Calculated properties

Formula & Symmetry & Functional & Result \\
\hline
Cs3GaU3S8 & R-3m & r²SCAN+rVV10 & electron density of states mass 12 m_e; effective density of conduction states at 300 K 1.1e+21 per cm³; distance to the next conduction band of its spin 0.00 eV; distance to the conduction bottom of the other spin 0.86 eV; hole mass 1.5 m_e; hole density of states mass 3.5 m_e \\
tetragonal AgPr2LiO2Se2 & P-4m2 & DFT (r2SCAN) & electron density of states mass 0.32 m_e; effective density of conduction states at 300 K 4.5e+18 per cm³; distance to the next conduction band 0.48 eV; hole mass 0.83 m_e; hole density of states mass 2.1 m_e; effective density of valence states at 300 K 7.7e+19 per cm³ \\
TGG (Ga5Tb3O12) & - & DFT (r2SCAN) & electron density of states mass 0.33 m_e; effective density of conduction states at 300 K 4.8e+18 per cm³; distance to the next conduction band 1.11 eV; hole mass 5.6 m_e; hole density of states mass 9.7 m_e; effective density of valence states at 300 K 7.6e+20 per cm³ \\
orthorhombic UScAgSe4 & Imma & r²SCAN+rVV10 & electron density of states mass 7.0 m_e; effective density of conduction states at 300 K 4.7e+20 per cm³; distance to the next conduction band of its spin 0.00 eV; hole mass 1.8 m_e; hole density of states mass 2.2 m_e; effective density of valence states at 300 K 8e+19 per cm³ \\
rhombohedral Eu3As2S8 & R-3c & r²SCAN+rVV10 & electron density of states mass 6.2 m_e; effective density of conduction states at 300 K 3.9e+20 per cm³; distance to the next conduction band of its spin 0.02 eV; distance to the next valence band of its spin 0.00 eV \\
monoclinic PaNaBr6 & C2/m & r²SCAN+rVV10 & electron density of states mass 35 m_e; effective density of conduction states at 300 K 5.3e+21 per cm³; distance to the next conduction band 0.16 eV; hole mass 4.5 m_e; hole mass within layers 4.1 m_e; hole density of states mass 7.1 m_e \\
monoclinic Cr2NaK3O8 & C2/c & DFT (r2SCAN) & electron density of states mass 7.2 m_e; effective density of conduction states at 300 K 4.8e+20 per cm³; distance to the next conduction band 0.01 eV; hole mass 10 m_e; hole density of states mass 16 m_e; effective density of valence states at 300 K 1.6e+21 per cm³ \\
monoclinic Ba2TeSe4 & P21/m & r²SCAN+rVV10 & electron density of states mass 0.54 m_e; effective density of conduction states at 300 K 1e+19 per cm³; distance to the next conduction band 0.39 eV; hole mass 0.97 m_e; hole density of states mass 2.3 m_e; effective density of valence states at 300 K 8.7e+19 per cm³ \\
C18H14N4O2 & P-1 & r²SCAN+rVV10 & electron density of states mass 2.4 m_e; effective density of conduction states at 300 K 9.4e+19 per cm³; distance to the next conduction band 0.69 eV; hole mass 11 m_e; hole density of states mass 8.4 m_e; effective density of valence states at 300 K 6.1e+20 per cm³ \\
ZnSnF6 & R-3 & DFT (r2SCAN) & electron density of states mass 0.54 m_e; effective density of conduction states at 300 K 1e+19 per cm³; hole mass 3.4 m_e; hole density of states mass 14 m_e; effective density of valence states at 300 K 1.3e+21 per cm³; distance to the next valence band 0.00 eV \\
monoclinic CrPb2SrCl8 & P2/m & r²SCAN+U+rVV10 & electron density of states mass 20 m_e; effective density of conduction states at 300 K 2.2e+21 per cm³; distance to the next conduction band of its spin 1.18 eV; hole mass 8.6 m_e; hole density of states mass 7.7 m_e; effective density of valence states at 300 K 5.3e+20 per cm³ \\
rhombohedral VRb3Cs3Br8 & R-3m & r²SCAN+U+rVV10 & electron density of states mass 0.30 m_e; effective density of conduction states at 300 K 4.1e+18 per cm³; distance to the next conduction band of its spin 0.47 eV; distance to the conduction bottom of the other spin 0.10 eV; hole mass 18 m_e; hole density of states mass 13 m_e \\
monoclinic UAg3I2F6 & C2/m & r²SCAN+U & electron density of states mass 43 m_e; effective density of conduction states at 300 K 7.1e+21 per cm³; distance to the next conduction band of its spin 0.00 eV; distance to the conduction bottom of the other spin 0.06 eV; hole mass 1.3 m_e; hole density of states mass 2.0 m_e \\
orthorhombic SnIn2O5 & Pnma & DFT (r2SCAN) & electron density of states mass 0.20 m_e; effective density of conduction states at 300 K 2.2e+18 per cm³; distance to the next conduction band 1.28 eV; hole mass 5.2 m_e; hole density of states mass 7.3 m_e; effective density of valence states at 300 K 4.9e+20 per cm³ \\
trigonal V2BiRb3O8 & P-3m1 & DFT (r2SCAN) & electron density of states mass 9.3 m_e; effective density of conduction states at 300 K 7.1e+20 per cm³; distance to the next conduction band 0.00 eV; hole mass 12 m_e; hole density of states mass 12 m_e; effective density of valence states at 300 K 1e+21 per cm³ \\
monoclinic Mg2Te2O7 & Cm & DFT (r2SCAN) & electron density of states mass 1.3 m_e; effective density of conduction states at 300 K 3.7e+19 per cm³; distance to the next conduction band 1.78 eV; hole mass 2.2 m_e; hole density of states mass 5.5 m_e; effective density of valence states at 300 K 3.2e+20 per cm³ \\
orthorhombic CoBaOS & Cmcm & DFT (r2SCAN) & electron density of states mass 5.4 m_e; effective density of conduction states at 300 K 3.1e+20 per cm³; distance to the next conduction band of its spin 0.00 eV; hole mass 4.8 m_e; hole density of states mass 6.4 m_e; effective density of valence states at 300 K 4e+20 per cm³ \\
monoclinic LaSbO4 & P21/c & DFT (r2SCAN) & electron density of states mass 0.55 m_e; effective density of conduction states at 300 K 1e+19 per cm³; distance to the next conduction band 0.64 eV; hole mass 2.5 m_e; hole density of states mass 2.5 m_e; effective density of valence states at 300 K 9.7e+19 per cm³ \\
rhombohedral VGaMg2O6 & R3 & DFT (r2SCAN) & electron density of states mass 2.7 m_e; effective density of conduction states at 300 K 1.1e+20 per cm³; distance to the next conduction band 0.27 eV; hole mass 2.6 m_e; hole density of states mass 5.9 m_e; effective density of valence states at 300 K 3.6e+20 per cm³ \\
Ag2Hf(PO4)2 & P-3 & DFT (r2SCAN) & electron density of states mass 0.61 m_e; effective density of conduction states at 300 K 1.2e+19 per cm³; distance to the next conduction band 1.55 eV; hole mass 4.8 m_e; hole density of states mass 16 m_e; effective density of valence states at 300 K 1.6e+21 per cm³ \\
tetragonal NpBa2S6 & P42/nmc & r²SCAN+rVV10 & electron density of states mass 3.6 m_e; effective density of conduction states at 300 K 1.7e+20 per cm³; distance to the next conduction band of its spin 0.00 eV; distance to the conduction bottom of the other spin 0.57 eV; hole mass 1.8 m_e; hole density of states mass 1.4 m_e \\
K2Cu2PaSe4 & C2/m & r²SCAN+rVV10 & electron density of states mass 2.2 m_e; effective density of conduction states at 300 K 8.1e+19 per cm³; distance to the next conduction band of its spin 0.20 eV; hole density of states mass 21 m_e; effective density of valence states at 300 K 2.4e+21 per cm³; distance to the next valence band of its spin 0.53 eV \\
orthorhombic SiO2 & Pna21 & DFT (r2SCAN) & electron density of states mass 0.55 m_e; effective density of conduction states at 300 K 1e+19 per cm³; distance to the next conduction band 2.79 eV; hole mass 3.0 m_e; hole density of states mass 9.7 m_e; effective density of valence states at 300 K 7.6e+20 per cm³ \\
Ba2(BO3)Cl & P-3m1 & DFT (r2SCAN) & electron density of states mass 0.61 m_e; effective density of conduction states at 300 K 1.2e+19 per cm³; distance to the next conduction band 1.16 eV; hole mass 1.9 m_e; hole density of states mass 2.9 m_e; effective density of valence states at 300 K 1.2e+20 per cm³ \\